Simulation summary

With r2SCAN, we obtain for Ir2VTaCa (I-4m2, No. 119) a shortest Ta–Ir bond length of 2.52 Å, a shortest V–Ir bond length of 2.52 Å and a shortest Ca–Ir bond length of 3.32 Å.

With BEEF-vdW, we obtain for Cu4P6N12O (I-43m, No. 217) a total magnetic moment per atom of 0.17 μ_B/atom.

With r2SCAN, we obtain for AlNi8Si2 (Immm, No. 71) a volume of 11.0 Å3/atom.

Calculations on IrKSe2 (P-3m1, No. 164) with Hartree-Fock+SOC (remark: without LO-TO splitting) yield a highest-frequency Γ mode without LO–TO splitting of 229 cm⁻¹.